## Ni2SiP (space group P21/c)
r2SCAN results
reflectance at a wavelength of 450 nm: 44 %
reflectance at a wavelength of 550 nm: 47 %
reflectance at a wavelength of 633 nm: 49 %
reflectance at a wavelength of 650 nm: 49 %

## Ir$_{4}$Rh$_{5}$Zn (space group P4/mmm)
r2SCAN results
reflectance at a wavelength of 450 nm: 75 %
reflectance at a wavelength of 550 nm: 77 %
reflectance at a wavelength of 633 nm: 76 %
reflectance at a wavelength of 650 nm: 76 %

## BCrTi (space group C2/m)
r2SCAN results
reflectance at a wavelength of 450 nm: 54 %
reflectance at a wavelength of 550 nm: 53 %
reflectance at a wavelength of 633 nm: 55 %
reflectance at a wavelength of 650 nm: 55 %

## Ga$_{2}$HfZr (space group I4$_{1}$md)
r2SCAN results
reflectance at a wavelength of 450 nm: 43 %
reflectance at a wavelength of 550 nm: 42 %
reflectance at a wavelength of 633 nm: 48 %
reflectance at a wavelength of 650 nm: 49 %

## copper (space group P6/mmm)
r2SCAN results
reflectance at a wavelength of 450 nm: 65 %
reflectance at a wavelength of 550 nm: 70 %
reflectance at a wavelength of 633 nm: 69 %
reflectance at a wavelength of 650 nm: 69 %

## Sr2Mg5In5 (space group Pmmm)
r2SCAN results
reflectance at a wavelength of 450 nm: 68 %
reflectance at a wavelength of 550 nm: 67 %
reflectance at a wavelength of 633 nm: 69 %
reflectance at a wavelength of 650 nm: 69 %

## GaPdRhTi (space group I-4m2)
r2SCAN results
reflectance at a wavelength of 450 nm: 53 %
reflectance at a wavelength of 550 nm: 52 %
reflectance at a wavelength of 633 nm: 51 %
reflectance at a wavelength of 650 nm: 51 %

## PtRh$_{5}$Zn$_{6}$ (space group Cmmm)
r2SCAN results
reflectance at a wavelength of 450 nm: 52 %
reflectance at a wavelength of 550 nm: 51 %
reflectance at a wavelength of 633 nm: 50 %
reflectance at a wavelength of 650 nm: 50 %

## AlTi$_{2}$Zn$_{2}$ (space group Cmmm)
r2SCAN results
reflectance at a wavelength of 450 nm: 49 %
reflectance at a wavelength of 550 nm: 52 %
reflectance at a wavelength of 633 nm: 53 %
reflectance at a wavelength of 650 nm: 53 %

## La4SbSeS2 (space group P2/m)
r2SCAN+rVV10 results
reflectance at a wavelength of 450 nm: 27 %
reflectance at a wavelength of 550 nm: 22 %
reflectance at a wavelength of 633 nm: 15 %
reflectance at a wavelength of 650 nm: 15 %

## Ga$_{3}$Pt$_{5}$ (space group Pbam)
r2SCAN results
reflectance at a wavelength of 450 nm: 53 %
reflectance at a wavelength of 550 nm: 57 %
reflectance at a wavelength of 633 nm: 62 %
reflectance at a wavelength of 650 nm: 63 %

## YAg3Zn2 (space group P63/mmc)
r2SCAN results
reflectance at a wavelength of 450 nm: 56 %
reflectance at a wavelength of 550 nm: 70 %
reflectance at a wavelength of 633 nm: 76 %
reflectance at a wavelength of 650 nm: 77 %

## NiPt$_{6}$W (space group I4/mmm)
r2SCAN results
reflectance at a wavelength of 450 nm: 66 %
reflectance at a wavelength of 550 nm: 66 %
reflectance at a wavelength of 633 nm: 68 %
reflectance at a wavelength of 650 nm: 68 %

## WMnIr6 (space group P4/mmm)
r2SCAN results
reflectance at a wavelength of 450 nm: 66 %
reflectance at a wavelength of 550 nm: 65 %
reflectance at a wavelength of 633 nm: 63 %
reflectance at a wavelength of 650 nm: 63 %

## Cu$_{6}$GeZn$_{8}$ (space group R-3)
r2SCAN results
reflectance at a wavelength of 450 nm: 61 %
reflectance at a wavelength of 550 nm: 68 %
reflectance at a wavelength of 633 nm: 72 %
reflectance at a wavelength of 650 nm: 72 %

## Y2TiPd9 (space group P4/mmm)
r2SCAN results
reflectance at a wavelength of 450 nm: 54 %
reflectance at a wavelength of 550 nm: 51 %
reflectance at a wavelength of 633 nm: 57 %
reflectance at a wavelength of 650 nm: 58 %

## Bi$_{2}$CeO$_{4}$Te (space group P4/mmm)
r2SCAN+U results
reflectance at a wavelength of 450 nm: 38 %
reflectance at a wavelength of 550 nm: 32 %
reflectance at a wavelength of 633 nm: 33 %
reflectance at a wavelength of 650 nm: 33 %

## PdCu6Au (space group P-6m2)
r2SCAN results
reflectance at a wavelength of 450 nm: 58 %
reflectance at a wavelength of 550 nm: 65 %
reflectance at a wavelength of 633 nm: 68 %
reflectance at a wavelength of 650 nm: 69 %

## LaPd$_{5}$Y$_{4}$ (space group P4/mmm)
r2SCAN results
reflectance at a wavelength of 450 nm: 39 %
reflectance at a wavelength of 550 nm: 47 %
reflectance at a wavelength of 633 nm: 56 %
reflectance at a wavelength of 650 nm: 56 %

## BaCu$_{2}$Ga$_{2}$ (space group C2/c)
r2SCAN results
reflectance at a wavelength of 450 nm: 48 %
reflectance at a wavelength of 550 nm: 53 %
reflectance at a wavelength of 633 nm: 53 %
reflectance at a wavelength of 650 nm: 54 %

## Ti4Ga5Al (space group P4/m)
r2SCAN results
reflectance at a wavelength of 450 nm: 49 %
reflectance at a wavelength of 550 nm: 50 %
reflectance at a wavelength of 633 nm: 52 %
reflectance at a wavelength of 650 nm: 52 %

## CuTi$_{2}$Zr (space group P4/mmm)
r2SCAN results
reflectance at a wavelength of 450 nm: 56 %
reflectance at a wavelength of 550 nm: 59 %
reflectance at a wavelength of 633 nm: 58 %
reflectance at a wavelength of 650 nm: 59 %

## GaHfZr$_{2}$ (space group P4/mmm)
r2SCAN results
reflectance at a wavelength of 450 nm: 57 %
reflectance at a wavelength of 550 nm: 58 %
reflectance at a wavelength of 633 nm: 58 %
reflectance at a wavelength of 650 nm: 60 %

## Cs$_{2}$I$_{6}$Pd (space group Fm-3m)
r2SCAN+rVV10 results
reflectance at a wavelength of 450 nm: 17 %
reflectance at a wavelength of 550 nm: 7 %
reflectance at a wavelength of 633 nm: 15 %
reflectance at a wavelength of 650 nm: 23 %